First-principles data

1. tetragonal AlAuNi [I4mm, #107]: DFT-r2SCAN energy above hull 85 meV/atom, cohesive energy 4.26 eV/atom, states at Fermi level 0.36 per eV per atom, unenhanced Sommerfeld coefficient 2.58 mJ/(mol K²), density 11.4 g/cm³, formation energy with spin-orbit coupling -0.380 eV/atom
2. Zr2Ni3Pt3 [Pmmm]: DFT-r2SCAN energy above hull 25 meV/atom, cohesive energy 6.08 eV/atom, states at Fermi level 0.24 per eV per atom, unenhanced Sommerfeld coefficient 4.56 mJ/(mol K²), density 13.35 g/cm³, formation energy with spin-orbit coupling -0.776 eV/atom
3. Mg3Pt2Ga3 [Cmcm]: DFT-r2SCAN energy above hull 59 meV/atom, cohesive energy 3.74 eV/atom, states at Fermi level 0.35 per eV per atom, unenhanced Sommerfeld coefficient 6.56 mJ/(mol K²), density 7.82 g/cm³, formation energy with spin-orbit coupling -0.598 eV/atom
4. orthorhombic Cu₄NiSn [Pmmn, #59]: DFT-r2SCAN energy above hull 107 meV/atom, cohesive energy 3.88 eV/atom, states at Fermi level 0.43 per eV per atom, unenhanced Sommerfeld coefficient 6.06 mJ/(mol K²), density 9.29 g/cm³, formation energy with spin-orbit coupling 0.036 eV/atom
5. Mg(VO)2(PO4)2 [C2/m]: r2SCAN+U vibrational entropy (50 K) 9 J/(mol K), vibrational entropy (100 K) 45 J/(mol K), vibrational entropy (200 K) 136 J/(mol K), vibrational entropy (298 K) 222 J/(mol K), vibrational entropy (600 K) 422 J/(mol K), vibrational entropy (1000 K) 596 J/(mol K)
6. monoclinic IrLi₂O₄ [C2/m, #12]: DFT-r2SCAN energy above hull 57 meV/atom, cohesive energy 4.45 eV/atom, states at Fermi level 0.21 per eV per atom, unenhanced Sommerfeld coefficient 3.43 mJ/(mol K²), density 5.80 g/cm³, formation energy with spin-orbit coupling -1.382 eV/atom
7. cubic EuH₆IrK [F4̄3m, #216]: DFT-r2SCAN isochoric heat capacity (50 K) 37.8 J/(mol K), isochoric heat capacity (100 K) 62.1 J/(mol K), isochoric heat capacity (200 K) 86.4 J/(mol K), isochoric heat capacity (298 K) 110.7 J/(mol K), isochoric heat capacity (600 K) 162.0 J/(mol K), isochoric heat capacity (1000 K) 193.5 J/(mol K)
8. orthorhombic B₂TaZr [Amm2, #38]: DFT-r2SCAN energy above hull 52 meV/atom, cohesive energy 7.30 eV/atom, states at Fermi level 0.31 per eV per atom, unenhanced Sommerfeld coefficient 2.96 mJ/(mol K²), density 9.89 g/cm³, formation energy with spin-orbit coupling -0.789 eV/atom
9. cubic Bi₁₂Ir₄Sr [Im3̄, #204]: r2SCAN+rVV10 energy above hull 7 meV/atom, cohesive energy 3.87 eV/atom, states at Fermi level 0.31 per eV per atom, unenhanced Sommerfeld coefficient 12.6 mJ/(mol K²), density 11.98 g/cm³, formation energy with spin-orbit coupling -0.100 eV/atom
10. hexagonal AsC₂V₄Zn [P6̄m2, #187], -1.5% strain applied along the [112̄0] axis: PBEsol+DMFT electronic heat capacity coefficient γ 11.760 mJ/(mol K²)
11. tetragonal Ca₂CuRh₄Sb₃ [P4̄m2, #115]: DFT-r2SCAN energy above hull 38 meV/atom, cohesive energy 4.41 eV/atom, states at Fermi level 0.55 per eV per atom, unenhanced Sommerfeld coefficient 13.1 mJ/(mol K²), density 7.66 g/cm³, formation energy with spin-orbit coupling -0.663 eV/atom
12. Zr4Al3C6 [P63/mmc]: DFT-r2SCAN energy above hull 0.0 meV/atom, cohesive energy 6.83 eV/atom, states at Fermi level 0.07 per eV per atom, unenhanced Sommerfeld coefficient 2.2 mJ/(mol K²), density 5.36 g/cm³
13. β-BMo [Cmcm, #63], -1.6% strain applied along the [010] axis: PBEsol+DMFT electronic heat capacity coefficient γ 2.316 mJ/(mol K²); vs expt.: unstrained BMo (phase not stated): Sommerfeld coefficient 2.32 mJ/(mol K²)
14. orthorhombic MoZr₂ [Fmmm, #69]: PBEsol+DMFT electronic heat capacity coefficient γ 12.483 mJ/(mol K²)
15. Ti2Br5Cl [Amm2]: PBEsol+DMFT electronic heat capacity coefficient γ 34.176 mJ/(mol K²)
16. rhombohedral AuMg₄PtRh₂ [R3̄m, #166]: DFT-r2SCAN energy above hull 0.0 meV/atom, cohesive energy 4.02 eV/atom, states at Fermi level 0.15 per eV per atom, unenhanced Sommerfeld coefficient 2.80 mJ/(mol K²), density 9.42 g/cm³, formation energy with spin-orbit coupling -0.659 eV/atom
17. hexagonal CoIn₃Sc₃Sn₂ [P6̄2m, #189]: DFT-r2SCAN energy above hull 55 meV/atom, cohesive energy 3.83 eV/atom, states at Fermi level 0.34 per eV per atom, unenhanced Sommerfeld coefficient 7.20 mJ/(mol K²), density 6.66 g/cm³, formation energy with spin-orbit coupling -0.438 eV/atom
18. Ta4VS8 [P63/mmc]: DFT-r2SCAN energy above hull 0.0 meV/atom, cohesive energy 5.95 eV/atom, states at Fermi level 0.32 per eV per atom, unenhanced Sommerfeld coefficient 9.9 mJ/(mol K²), density 7.29 g/cm³, formation energy with spin-orbit coupling -1.321 eV/atom
19. monoclinic Ag₃S₂SbSe₂ [C2, #5]: r2SCAN+rVV10 vibrational entropy (50 K) 74.4 J/(mol K), vibrational entropy (100 K) 154.4 J/(mol K), vibrational entropy (200 K) 267.2 J/(mol K), vibrational entropy (298 K) 340.8 J/(mol K), vibrational entropy (600 K) 476.8 J/(mol K), vibrational entropy (1000 K) 577.6 J/(mol K)
20. orthorhombic Ca₃Mg₄Rh₄ [Immm, #71]: DFT-r2SCAN energy above hull 92 meV/atom, cohesive energy 3.50 eV/atom, states at Fermi level 0.42 per eV per atom, unenhanced Sommerfeld coefficient 10.8 mJ/(mol K²), density 4.65 g/cm³
21. cubic LuRu [Pm3̄m, #221]: PET-OMAD-S (machine-learned potential) mean linear thermal expansion coefficient at 300 K 9.925 10⁻⁶/K, mean Grüneisen parameter at 300 K 1.728, heat capacity at constant pressure at 300 K 49.18 J/(mol K), entropy at 298.15 K 79.74 J/(mol K)
22. tetragonal Mg₇Zn [I4/mmm, #139]: DFT-r2SCAN energy above hull 43 meV/atom, cohesive energy 1.67 eV/atom, states at Fermi level 0.38 per eV per atom, unenhanced Sommerfeld coefficient 7.12 mJ/(mol K²), density 2.30 g/cm³
23. monoclinic S₄TaW [Pm, #6]: r2SCAN+rVV10 energy above hull 11 meV/atom, cohesive energy 5.89 eV/atom, states at Fermi level 0.33 per eV per atom, unenhanced Sommerfeld coefficient 4.68 mJ/(mol K²), density 7.31 g/cm³, formation energy with spin-orbit coupling -1.041 eV/atom
24. monoclinic CaGeO₈P₂ [C2/c, #15]: DFT-r2SCAN isochoric heat capacity (50 K) 20 J/(mol K), isochoric heat capacity (100 K) 70 J/(mol K), isochoric heat capacity (200 K) 145 J/(mol K), isochoric heat capacity (298 K) 192 J/(mol K), isochoric heat capacity (600 K) 257 J/(mol K), isochoric heat capacity (1000 K) 282 J/(mol K)
25. tetragonal AlCaHfIr₂ [I4̄m2, #119]: DFT-r2SCAN energy above hull 31 meV/atom, cohesive energy 6.10 eV/atom, states at Fermi level 0.45 per eV per atom, unenhanced Sommerfeld coefficient 5.35 mJ/(mol K²), density 10.48 g/cm³, formation energy with spin-orbit coupling -0.827 eV/atom
26. monoclinic AgNiY₃ [C2/m, #12]: DFT-r2SCAN energy above hull 64 meV/atom, cohesive energy 4.20 eV/atom, states at Fermi level 0.87 per eV per atom, unenhanced Sommerfeld coefficient 10.30 mJ/(mol K²), density 5.81 g/cm³
27. tetragonal Ba₂Ga₃InZn₄ [P4̄m2, #115]: DFT-r2SCAN energy above hull 43 meV/atom, cohesive energy 2.47 eV/atom, states at Fermi level 0.44 per eV per atom, unenhanced Sommerfeld coefficient 10.3 mJ/(mol K²), density 6.27 g/cm³
28. tetragonal IrRu₂ [I4/mmm, #139]: PBEsol+DMFT electronic heat capacity coefficient γ 7.536 mJ/(mol K²)
29. CsCl-type MnZn: DFT-r2SCAN energy above hull 0.0 meV/atom, cohesive energy 2.46 eV/atom, states at Fermi level 0.38 per eV per atom, unenhanced Sommerfeld coefficient 1.76 mJ/(mol K²), density 7.09 g/cm³
30. tetragonal BiPbPd₅ [P4/mmm, #123]: PBEsol+DMFT (remark: doubtful: differences from other cells or methods may come from unequal k-meshes, smearings or other settings) electronic heat capacity coefficient γ 4.914 mJ/(mol K²)
31. hexagonal Ge₆Mn₆Sc [P6/mmm, #191]: DFT-r2SCAN energy above hull 3 meV/atom, cohesive energy 3.88 eV/atom, states at Fermi level 0.23 per eV per atom, unenhanced Sommerfeld coefficient 7.2 mJ/(mol K²), density 7.32 g/cm³
32. Nb6FeIn [Pm-3]: DFT-r2SCAN energy above hull 46 meV/atom, cohesive energy 5.71 eV/atom, states at Fermi level 0.86 per eV per atom, unenhanced Sommerfeld coefficient 16.24 mJ/(mol K²), density 8.55 g/cm³